| Compound | Space group | Method | Formation energy [eV/atom] |
|---|---|---|---|
| Ba2InTaO6 | Fm-3m | r²SCAN | -3.01 |
| TiRhAl2 | P-6m2 | PET-MAD-S 1.6 (machine-learned potential) | -0.54 |
| LiAgTe2F10 | C2/c | r2SCAN+D4 | -2.27 |
| alpha-hafnium nitride bromide | - | HSE06+D3 | -1.82 |